Li$_2$MnTiO$_4$ (I-4m2, no. 119)
functional: r2SCAN+U
valence-band hole effective mass within the ab plane: 5.3 m₀
m$_h$* (∥ c): 13 m₀

La$_3$FeSn (P4mm, no. 99)
functional: DFT (r2SCAN)
C$_{11}$: 74.7 GPa
C$_{13}$: 28.4 GPa
C$_{33}$: 110 GPa
C$_{66}$: 36.9 GPa